Simulation summary

C<sub>8</sub>H<sub>9</sub>NTe in P-1 by r²SCAN+D3(BJ) -> unit cell volume 409.6 Å³, number of atoms in the cell 38
Cs2K2Zn4Sb3P in Cm by hybrid DFT (HSE06) -> unit cell volume 780.4 Å³, number of formula units Z 2
TiMnO3 in R3c by DFT (LDA) (remark: not the ground state) -> unit-cell volume (hexagonal axes, Z = 6) 304.8 Å³, volume per atom 10.16 Å³
W<sub>3</sub>SiGe<sub>5</sub> in C2 by DFT-PBEsol -> volume of the unit cell (Z = 2) 263.8 Å³
Ga<sub>3</sub>AlP<sub>3</sub>As in Pmm2 by PET-MAD-S 1.6 (machine-learned potential) -> conventional cell volume 167.2 Å³, number of formula units Z 1
Cd<sub>3</sub>S<sub>2</sub>Te in I-4m2 by hybrid DFT (HSE06) -> volume of the conventional unit cell 342.0 Å³, number of atoms in the cell 12
HfMoP in P-62m by HSE12 -> unit cell volume 139.0 Å³, number of formula units Z 3, volume per atom 15.44 Å³
SrPtAgAl<sub>5</sub> in Imm2 by DFT (r2SCAN) -> volume of the unit cell (Z = 2) 308.8 Å³, volume per atom 19.30 Å³